Simulation summary

| crystal | symmetry | method | intensity reflection coefficient at 450 nm [%] | intensity reflection coefficient at 550 nm [%] | intensity reflection coefficient at 633 nm [%] | intensity reflection coefficient at 650 nm [%] |
|---|---|---|---|---|---|---|
| tetragonal Ba₂AgAu₄Ge₃ | P4̄m2 | r2SCAN | 51 | 59 | 55 | 54 |
| monoclinic Au₅Zn₇ | C2/m | r2SCAN | 68 | 71 | 78 | 78 |
| MgCu2-type SrAl₂ | Fd3̄m | r2SCAN | 59 | 55 | 62 | 62 |
| FeNi4 | I4/m | r2SCAN | 67 | 65 | 65 | 66 |
| Ba2Zn4Ga3Sn | P-4m2 | r2SCAN | 55 | 53 | 53 | 53 |
| hexagonal Sc₄As₃Te | P6₃/mmc | r2SCAN | 42 | 38 | 35 | 35 |
| orthorhombic ScNiSi₃ | Cmmm | r2SCAN | 51 | 52 | 52 | 52 |
| HfTi4Ta3N8 | R-3m | r2SCAN | 71 | 87 | 91 | 91 |
| FeNiRh | I4mm | r2SCAN | 62 | 60 | 63 | 64 |
| orthorhombic Ca₂CuNiN₂ | Pmmm | r2SCAN | 29 | 27 | 30 | 32 |
| monoclinic Y₄Rh₂InGe₄ | C2/m | r2SCAN | 49 | 48 | 49 | 49 |
| hexagonal Zr₃Rh₂PtAl₃ | P6̄2m | r2SCAN | 54 | 57 | 60 | 60 |
| monoclinic ordered SrIn₁.₅Ga₀.₅ | Cm | r2SCAN | 63 | 64 | 58 | 57 |
| orthorhombic HfZr₂NiRu₂Al₃ | Amm2 | r2SCAN | 53 | 54 | 56 | 56 |
| orthorhombic Y₃Sc₄Pd₄ | Immm | r2SCAN | 38 | 50 | 53 | 54 |
| orthorhombic CeCr₂B₆ | Immm | r2SCAN | 45 | 52 | 52 | 53 |
| cubic La₄O₃N | Pm3̄m | r2SCAN | 9 | 42 | 73 | 77 |
| cubic Hf₃NbO | Pm3̄m | r2SCAN | 51 | 58 | 56 | 57 |
| cubic AgSe₂ | Pa3̄ | r2SCAN | 26 | 21 | 13 | 11 |
| orthorhombic ScRh₂Ga₃ | Cmcm | r2SCAN | 45 | 52 | 56 | 58 |
| SrPdP | P-6m2 | r2SCAN | 44 | 45 | 44 | 42 |
| orthorhombic Sc₃MoB₇ | Cmcm | r2SCAN | 43 | 45 | 45 | 46 |
| orthorhombic ZrTaSi | Pnma | r2SCAN | 47 | 50 | 51 | 52 |
| tetragonal MgIn₂Sn | P4/mmm | r2SCAN | 85 | 87 | 84 | 84 |